Task: estimate the r²SCAN+rVV10 shifted to the HSE06 gap result for C9H4Cl3IO [P-1, triclinic].
Answer: onset of direct absorption at 1 per μm 4.41 eV, calculated onset above band gap 0.05 eV, onset of direct absorption at 10 per μm 4.70 eV, direct absorption at 589 nm 0.00 per μm and efficiency of an ideal solar cell 0.5 μm thick by direct absorption 0.0 %

Task: estimate the r²SCAN shifted to the HSE06 gap result for ReSr2LiO6 [I4/m, tetragonal].
Answer: onset of direct absorption at 1 per μm 3.64 eV, calculated onset above band gap 0.35 eV, onset of direct absorption at 10 per μm 3.88 eV, direct absorption at 589 nm 0.00 per μm and efficiency of an ideal solar cell 0.5 μm thick by direct absorption 1.0 %

Task: estimate the r²SCAN+rVV10 shifted to the HSE06 gap result for Ga2InKBr8 [P-3, trigonal].
Answer: onset of direct absorption at 1 per μm 3.64 eV, calculated onset above band gap 0.03 eV, onset of direct absorption at 10 per μm 4.02 eV, direct absorption at 589 nm 0.00 per μm and efficiency of an ideal solar cell 0.5 μm thick by direct absorption 0.7 %

Task: estimate the r²SCAN+rVV10 shifted to the HSE06 gap result for AgBCl4 [P-42c, tetragonal].
Answer: onset of direct absorption at 1 per μm 5.59 eV, calculated onset above band gap 0.29 eV, onset of direct absorption at 10 per μm 6.08 eV, direct absorption at 589 nm 0.00 per μm and efficiency of an ideal solar cell 0.5 μm thick by direct absorption 0.0 %

Q: What does r²SCAN shifted to the HSE06 gap + SOC give for RbTlCu2I4 [I222]?
A: The onset of direct absorption at 1 per μm is 3.28 eV, the calculated onset above band gap is 0.15 eV, the onset of direct absorption at 10 per μm is 3.64 eV, the direct absorption at 589 nm is 0.00 per μm and the efficiency of an ideal solar cell 0.5 μm thick by direct absorption is 2.3 %.

Task: estimate the r²SCAN shifted to the HSE06 gap result for CuLiRb2H4 [Fddd, orthorhombic].
Answer: onset of direct absorption at 1 per μm 3.33 eV, calculated onset above band gap 0.15 eV, onset of direct absorption at 10 per μm 4.03 eV, direct absorption at 589 nm 0.00 per μm and efficiency of an ideal solar cell 0.5 μm thick by direct absorption 2.1 %

Task: estimate the r²SCAN shifted to the HSE06 gap result for PaKRb2O4 [P2/m, monoclinic].
Answer: onset of direct absorption at 1 per μm 4.86 eV, calculated onset above band gap 0.56 eV, onset of direct absorption at 10 per μm 5.43 eV, direct absorption at 589 nm 0.00 per μm and efficiency of an ideal solar cell 0.5 μm thick by direct absorption 0.0 %

Task: estimate the r²SCAN shifted to the HSE06 gap result for Ge2Ta2O7 [Cmc21].
Answer: onset of direct absorption at 1 per μm 3.79 eV, calculated onset above band gap 0.83 eV, onset of direct absorption at 10 per μm 4.34 eV, direct absorption at 589 nm 0.00 per μm and efficiency of an ideal solar cell 0.5 μm thick by direct absorption 0.5 %

Q: What does r²SCAN+rVV10 shifted to the HSE06 gap give for Cs2RbInO3 [C2/m]?
A: The onset of direct absorption at 1 per μm is 3.85 eV, the calculated onset above band gap is 0.28 eV, the onset of direct absorption at 10 per μm is 4.41 eV, the direct absorption at 589 nm is 0.00 per μm and the efficiency of an ideal solar cell 0.5 μm thick by direct absorption is 0.2 %.

Q: What does r²SCAN+U shifted to the HSE06 gap give for cobaltomenite (CoSeO3·2H2O)?
A: The onset of direct absorption at 1 per μm is 4.87 eV, the calculated onset above band gap is 0.05 eV, the onset of direct absorption at 10 per μm is 5.96 eV, the direct absorption at 589 nm is 0.00 per μm and the efficiency of an ideal solar cell 0.5 μm thick by direct absorption is 0.0 %.